Q: What does DFT-HSE06 give for Hf3O3N2 in Cmcm?
A: The conventional cell volume is 447.0 Å³ and the number of atoms in the cell is 32.

Task: estimate the DFT-r2SCAN result for KMn4Se8 in R-3m.
Answer: conventional cell volume (hexagonal axes, Z = 3) 1104 Å³ and volume per atom 28.31 Å³

Task: estimate the DFT-PBE result for CoPd in R-3m.
Answer: conventional cell volume (hexagonal axes, 12 atoms) 159.8 Å³

Task: estimate the PET-OMat-S (machine-learned potential) result for indium (In) in Im-3m.
Answer: conventional cell volume 55.31 Å³, number of atoms in the cell 2 and volume per atom 27.66 Å³

Task: estimate the DFT-r2SCAN result for zinc silicon phosphide (ZnSiP2) in P-4m2.
Answer: conventional cell volume (Z = 1) 75.26 Å³ and volume per atom 18.81 Å³

Task: estimate the PET-OMat-S+D3(BJ) (machine-learned potential) result for In2SeS in Pnma.
Answer: conventional cell volume 447.4 Å³ and number of formula units Z 4

Task: estimate the r²SCAN+rVV10 result for AgGaSnS4 in I-4.
Answer: conventional cell volume (14 atoms) 324.5 Å³ and volume per atom 23.18 Å³

Q: What does DFT-r2SCAN give for RuP2 in Fm-3m?
A: The conventional cell volume is 179.2 Å³ and the number of atoms in the cell is 12.

Q: What does DFT-HSE06 give for NiRu3 in C2/m?
A: The conventional cell volume (8 atoms) is 101.3 Å³.

Task: estimate the B3LYP result for Sr in Fm-3m.
Answer: conventional cell volume 224.7 Å³, number of atoms in the cell 4 and volume per atom 56.17 Å³

Q: What does DFT-r2SCAN give for Fe2Ni2In in R-3m?
A: The conventional cell volume (hexagonal axes, 15 atoms) is 195.0 Å³.

Task: estimate the HSE06+D3(BJ) result for Nb2Se in P4/nmm.
Answer: conventional cell volume (Z = 2) 103.0 Å³

Q: What does MACE-MPA-0 (machine-learned potential) give for Cd2BiNTe6 in P31m?
A: The conventional cell volume (Z = 1) is 295.3 Å³.

Q: What does DFT-r2SCAN give for ZrPdAl in P63/mmc?
A: The conventional cell volume (6 atoms) is 103.1 Å³.

Q: What does r²SCAN+rVV10 give for Mo4SiSe8 in F-43m?
A: The conventional cell volume is 1046 Å³, the number of atoms in the cell is 52 and the volume per atom is 20.12 Å³.

Task: estimate the HSEsol result for Pt2ZrTeSe5 in Cm.
Answer: conventional cell volume (Z = 2) 439.1 Å³

Q: What does DFT-HSE06 give for BeZn3S4 in I-42m?
A: The conventional cell volume (16 atoms) is 294.0 Å³.

Q: What does DFT-PBEsol give for Cs4TiSnCl12 in P4/mmm?
A: The conventional cell volume (18 atoms) is 537.2 Å³.

Q: What does BEEF-vdW give for CaSnSiO5 in C2/c?
A: The conventional cell volume (32 atoms) is 407.7 Å³.

Q: What does MACE-MPA-0 (machine-learned potential) give for Sr2CuNiGeSi in Pmm2 (remark: doubtful: it relaxed to a cell whose proportions differ from the given one's by over 8%)?
A: The conventional cell volume is 141.8 Å³ and the number of formula units Z is 1.

Task: estimate the DFT-PBE result for LiIr in P-6m2.
Answer: conventional cell volume (Z = 1) 27.04 Å³

Q: What does r²SCAN+rVV10 give for Cs2ThSb2 in Ibam?
A: The conventional cell volume (20 atoms) is 1052 Å³.

Task: estimate the r²SCAN+rVV10 result for zirconium tetrachloride (ZrCl4) in C2/m.
Answer: conventional cell volume (20 atoms) 514.6 Å³

Task: estimate the DFT-PBE result for HfCoB in Pnma.
Answer: conventional cell volume 143.4 Å³ and number of formula units Z 4